Calculated properties

When BeInVF6 [P1] is calculated with r2SCAN+U+rVV10, the mean Be Bader volume is 1.3 Å3, the mean In Bader volume is 30.0 Å3, the mean V Bader volume is 8.0 Å3 and the mean F Bader volume is 15.1 Å3.
When Ba4SnTe5 [I4/mmm] is calculated with r2SCAN+rVV10 shifted to the HSE06 gap, the refractive index extrapolated to infinite wavelength is 2.88, the clamped-ion dielectric permittivity ε(∞) is 8.27, the RI at 589 nm is 2.38, the birefringence in the long-wavelength limit is 0.326, the 589 nm birefringence is 0.666 and the direct-transition absorption onset at α = 1 × 10⁴ cm⁻¹ is 1.41 eV.
When the (0001) facet of rhombohedral La$_6$IrO$_{12}$ [R$\bar{3}$, #148] is calculated with HSE06, as a correction to r2SCAN+rVV10, the surface ionization energy (HSE06) is 6.26 eV and the electron affinity χ of the lowest-energy surface calculated with HSE06 is 4.00 eV.
When monoclinic Hg$_3$SiTe$_2$F$_6$ [C2/m, #12] is calculated with r2SCAN+rVV10 shifted to the HSE06 gap, the direct-transition absorption onset at α = 1 × 10⁴ cm⁻¹ is 3.35 eV, the theoretical onset energy in excess of the band gap E$_g$ is 0.28 eV, the direct-transition absorption onset at α = 10 × 10⁴ cm⁻¹ is 3.41 eV, the α$_{dir}$(589 nm) is 0.00 per μm and the ideal solar cell efficiency η (thickness L = 0.5 μm, direct absorption) is 1.8 %.
When rhombohedral Ni$_2$CuAl$_4$ [R$\bar{3}$m, #166] is calculated with DFT (r2SCAN), the V/N is 13.3 Å^3/atom.
We ran DFT (r2SCAN) on the (116) facet of tetragonal Li$_7$SbSe$_2$ [I4/mmm, #139] and found that its surface energy σ is 0.49 J m-2.
When LiNO2·H2O [#14] is calculated with r2SCAN+rVV10, the average on-site force constant of Li is 67 N/m, the average on-site force constant of N is 645 N/m, the average on-site force constant of H is 251 N/m and the average on-site force constant of O is 427 N/m.
We ran r2SCAN+rVV10 on monoclinic KTl$_2$In$_3$Br$_6$ [C2/m, #12] and found that its energy above the ground-state hull is 44 meV/atom, its cohesive energy E$_c$ is 2.85 eV/atom, its crystal density is 5.24 g/cm³ and its ΔE$_f$ with SOC is -0.942 eV/atom.
We ran r2SCAN+rVV10 on hexagonal chromium diselenide [P6$_3$/mmc, #194] (at 300 K) and found that its median heat-carrier speed in the most thermally conductive direction is 2.3 km s⁻¹ and its median τ$_{ph}$ (heat carriers, highest-κ direction) is 31 ps.
When orthorhombic Y$_2$AuSi [Amm2, #38] is calculated with DFT (r2SCAN), the theoretical E$_{gap}$ is 0.00 eV.
When orthorhombic YPt$_2$Ge [Cmcm, #63] is calculated with DFT (r2SCAN), the V$_{zz}$(Y) is -3.65 ×10²¹ V/m², the η of the EFG at Y is 0.82, the V$_{zz}$(Ge) is 3.62 ×10²¹ V/m², the η of the EFG at Ge is 0.50, the absolute value of eQV_zz/h at the germanium nucleus is 17.1 MHz and the Ge NQR frequency ν$_{NQR}$ (highest line) is 2.80 MHz.
When Li2CaGeCl6 [C2/c] is calculated with r2SCAN+rVV10, the energy spacing of the two uppermost valence bands is 0.02 eV.
When MgPd5Ag2 [I4/mmm] is calculated with HISS, the average DOS within approximately ±0.2 eV of the Fermi level is 0.358 states/eV per atom.
When triclinic Sr$_6$Bi$_2$O$_{11}$ [P1, #1] is calculated with r2SCAN shifted to the HSE06 gap, the refractive index at 589 nm in a direction 9° from the a axis is 1.98, the refractive index at 589 nm in a direction 36° from the b axis is 1.99 and the principal index of refraction at λ = 589 nm with vibration direction 37° from c is 2.02.
When Br$_{Se}$ (site 1 of 4) in 6R-tantalum(IV) selenide [R3m, #160] (1 in 16) is calculated with MACE-MPA-0 (machine-learned potential) (remark: doubtful: it includes the strain energy of another functional's geometry), the ΔE$_{sub}$ is -0.52 eV.
When monoclinic CaLaMnNbO$_6$ [Pc, #7] is calculated with r2SCAN+U, the electron DOS effective mass is 22 m_0, the effective density of states at the conduction band edge at 300 K is 2.6e+21 per cm³, the separation between the lowest conduction band and the next one of the same spin is 0.00 eV, the hole eff. mass is 14 m_0, the hole DOS effective mass is 14 m_0 and the effective density of states for holes at T = 300 K is 1.4e+21 per cm³.
When tetragonal V$_2$CoNi [P4/mmm, #123] is calculated with DFT (r2SCAN), the CIELAB lightness L* is 83, the color coordinate a* is -2, the color parameter b* is 2 and the C*$_{ab}$ is 3.
When trigonal SrH$_2$CdO$_2$Cl$_2$ [P3m1, #156] is calculated with evGW0@r2SCAN, the theoretical E$_{gap}$ is 5.58 eV.
When tetragonal Mo$_3$Mn$_2$Ru$_4$Zn$_2$Al [I4/mmm, #139] (double counting: fixed, bands: pbesol, kelvin: 600) is calculated with PBEsol+DMFT at 600 K with a fixed double counting, the magnetic-ion contribution to the states at the poorer edge of the DMFT gap (0 if there is no gap or a wide band sets it) is 0.00 %.
We ran r2SCAN+rVV10 on C8H11N7O5 [P-1] and found that its electron DOS effective mass is 12 m_0, its effective density of states at the conduction band edge at 300 K is 1.1e+21 per cm³, its CB1–CB2 separation is 0.02 eV, its hole eff. mass is 38 m_0, its hole DOS effective mass is 15 m_0 and its effective density of states for holes at T = 300 K is 1.5e+21 per cm³.
When the (110) facet of orthorhombic Ag$_2$SnTe$_3$ [Cmc2$_1$, #36] (6.7 Å film) is calculated with DFT (LDA), the E$_{vac}$ − E$_{CBM}$ is 4.37 eV.
We ran r2SCAN + SOC on electrons in chalcopyrite CuGaSe2 [I-42d] (remark: The undoped crystal's own electrons and holes change the coefficient by 10 μV/K or more up to 10¹⁸ per cm³ at 900 K, and the second set's often at heavier doping and lower temperature too. Those values hang on the gap, and on giving electrons and holes the same relaxation time. r2SCAN usually makes a gap too narrow. HSE06 gives these bands a gap of 1.30 eV) and found that its maximum PF/τ at 900 K with a Seebeck coefficient of at least 100 μV/K in magnitude is 5.4 ×10¹⁰ W/(m K² s).
We ran r2SCAN+rVV10 with HSE06 band edges on Va$_{Sb}$ in monoclinic Ba$_3$Sb$_2$S$_7$ [C2/c, #15] (site 8f at 0.23 0.03 0.99, in the growth that favours it most) (remark: further charges may be stable) and found that its formation energy in the +2 charge state with the Fermi level at the valence band maximum is -0.09 eV, its formation energy in the +1 charge state with the Fermi level at the valence band maximum is 0.02 eV and its formation energy in the -1 charge state with the Fermi level at the valence band maximum is 2.77 eV.
We ran the Bethe-Salpeter equation (on r2SCAN's bands) on Cd4B6O13 [I-43m] and found that its S$_1$ exciton binding energy (BSE) is 0.606 eV, its energy of the lowest singlet exciton relative to the lowest triplet is 63.1 meV, its lowest bright exciton oscillator strength for optimally polarised light is 3.58 per nm³, its total oscillator strength of the lowest bright exciton is 3.58 per nm³, its energy of the first non-dark singlet exciton relative to the lowest singlet is 0.000 meV and its energy of the first bright exciton relative to the lowest singlet exciton is 235 meV.
When hole transport in orthorhombic Cu$_2$MgSiS$_4$ [Pmn2$_1$, #31] is calculated with HSE06 + SOC, the 900 K Seebeck coefficient when doped to 1e+18 carriers per cubic centimeter is 734 μV/K, the 900 K Seebeck coefficient when doped to 1e+19 carriers per cubic centimeter is 536 μV/K, the 900 K Seebeck coefficient when doped to 1e+20 carriers per cubic centimeter is 342 μV/K and the 900 K Seebeck coefficient when doped to 1e+21 carriers per cubic centimeter is 173 μV/K.
We ran PBE, Reuss's bound, as under hydrostatic pressure on orthorhombic barium magnesium tetrafluoride [Cmc2$_1$, #36] and found that its bulk modulus is 54 GPa. Measurements on it find a bulk modulus of 60.65 GPa (orthorhombic, 293 K, adiabatic, Hill average of single-crystal constants, ultrasonic pulse).
We ran r2SCAN + SOC on conduction electrons in monoclinic Ca$_5$MgSe$_6$ [C2/m, #12] and found that its 900 K Seebeck coefficient when doped to 1e+18 carriers per cubic centimeter is -640 μV/K, its 900 K Seebeck coefficient when doped to 1e+19 carriers per cubic centimeter is -442 μV/K, its 900 K Seebeck coefficient when doped to 1e+20 carriers per cubic centimeter is -248 μV/K and its 900 K Seebeck coefficient when doped to 1e+21 carriers per cubic centimeter is -84 μV/K.
We ran r2SCAN+U on monoclinic MnOsSb$_2$O$_6$ [P2$_1$/c, #14] and found that its Mn magnetic moment is 4.22 μ_B and its Os magnetic moment is -0.91 μ_B.
We ran DFT (r2SCAN) on Hf3PN6 [Cmc21] and found that its V$_{zz}$(P) is -0.87 ×10²¹ V/m² and its η of the EFG at P is 0.35.
We ran DFT (r2SCAN) on a C$_{Ga}$-As$_{N}$ pair in alpha-gallium mononitride (remark: As_N–C_Ga(+1) can rearrange into a lower defect; As_N–C_Ga can rearrange into a lower defect) and found that its (+3/+1) defect level above the top of the valence band is -0.21 eV.
When Fe13Ti7O30 [P1] is calculated with r2SCAN+U, the magnetization is 0.089 T.
We ran DFT (r2SCAN) on orthorhombic SrMg$_2$Ti$_2$O$_7$ [Imm2, #44] and found that its formation energy from the elements is -3.25 eV/atom.